First-principles data

HSE06 run on CoFeSb4 in No. 10 finished: net moment per formula unit = 1.50 μB
r2SCAN run on N5Ti4Zr in No. 166 finished: net moment per formula unit = 0.00 μB
r2SCAN+rVV10 run on BaIn4Te7 in Pmn21 finished: net moment per formula unit = 0.00 μB
r2SCAN run on C2GaSc6Zn in No. 225 finished: net moment per formula unit = 0.00 μB
r2SCAN run on F27Nb4Sc4 in No. 2 finished: net moment per formula unit = 0.00 μB
r2SCAN run on FeIr4AgGa2 in P4/mmm (remark: another spin order may be lower) finished: net moment per formula unit = 4.38 μB
r2SCAN run on AlGeHSr in No. 156 finished: net moment per formula unit = 0.00 μB
r2SCAN run on mercury indium sulfide in No. 25 finished: net moment per formula unit = 0.00 μB
HSE06 run on Eu2H3I in No. 164 finished: net moment per formula unit = 14.00 μB
r2SCAN run on Hf3Rh4V in No. 139 (remark: another spin order may be lower) finished: net moment per formula unit = 3.37 μB
PBE run on A15 IrTi3 in No. 223 finished: net moment per formula unit = 0.00 μB
r2SCAN run on silver gallium telluride in No. 33 finished: net moment per formula unit = 0.00 μB
mBEEF run on nickel germanate in No. 227 (remark: other calculations of this phase find no net moment) finished: net moment per formula unit = 4.00 μB
r2SCAN+rVV10 run on Ni3PbS2Tl in No. 166 (remark: the magnetic order is undecided) finished: net moment per formula unit = 0.60 μB
r2SCAN+rVV10 run on CuPSr in No. 194 finished: net moment per formula unit = 0.00 μB
r2SCAN run on Ba3SnO5 in I4/mcm finished: net moment per formula unit = 0.00 μB